compound; space group; functional; remark; result
Fe₂MnSi; Fm3̄m, #225; MACE-MPA-0 (machine-learned potential); -; "unit-cell volume 173.7 Å³; number of atoms in the cell 16"
TaSiAs; P4/nmm; DFT (r2SCAN); -; unit cell volume (6 atoms) 96.48 Å³
NbVC₂; R3̄m, #166; DFT (PBE); -; "unit cell volume (hexagonal axes) 122.8 Å³; number of atoms in the cell 12"
InAgPdHf; F4̄3m, #216; rMS-RPBEl; -; "unit cell volume (16 atoms) 290.1 Å³; volume per atom 18.13 Å³"
Zr₄CP₄; I4/mmm, #139; MACE-MPA-0 (machine-learned potential); -; "unit cell volume (18 atoms) 439.2 Å³; volume per atom 24.40 Å³"
P2-sodium cobalt oxide; P6₃/mmc, #194; DFT (r2SCAN); -; "volume of the unit cell 74.64 Å³; number of formula units Z 2"
CdLi₂GeS₄; Pmn2₁, #31; HSEsol; -; "cell volume 332.0 Å³; number of formula units Z 2"
SnGe; Pm, #6; vdW-DF-cx; -; "cell volume 354.8 Å³; number of formula units Z 6; volume per atom 29.57 Å³"
AuCu3-type In₃Sc; Pm3̄m, #221; DFT-LDA; -; "conventional cell volume 84.18 Å³; number of formula units Z 1"
Cs₃Sb₂I₃Br₆; P3m1, #156; r2SCAN+rVV10; -; "volume of the conventional unit cell 554.7 Å³; number of formula units Z 1"
V₃HfN₄; Cmmm, #65; DFT (PBE); doubtful; "cell volume V 154.3 Å³; number of formula units Z 2; volume per atom 9.643 Å³"
W₂SSe₃; P3m1, #156; PBE+D3(BJ); -; "unit-cell volume 115.0 Å³; number of formula units Z 1"